DFT results

Rb6CuF12 [R-3]
functional: r²SCAN shifted to the HSE06 gap
direct absorption onset at α = 10 μm⁻¹: 4.97 eV
direct optical absorption coefficient α at λ = 589 nm: 0.00 per μm

Sn3SeS3 [P21/m, No. 11], electrons
functional: r²SCAN+SOC
remark: The undoped crystal's own electrons and holes change the coefficient by 10 μV/K or more up to 10¹⁹ per cm³ at 300 K, up to 10²⁰ at 600 K and up to 10²⁰ at 900 K, and the second set's often at heavier doping and lower temperature too. Those values, of which some even have their sign reversed, hang on the overlap, and on giving electrons and holes the same relaxation time. r2SCAN can close a real gap. HSE06 gives these bands a gap of 0.20 eV
Seebeck coefficient at 900 K and a carrier concentration of 1e+18 cm⁻³: -12 μV/K
Seebeck coefficient at 900 K and a carrier concentration of 1e+19 cm⁻³: -19 μV/K
Seebeck coefficient at 900 K and a carrier concentration of 1e+20 cm⁻³: -88 μV/K
Seebeck coefficient at 900 K and a carrier concentration of 1e+21 cm⁻³: -118 μV/K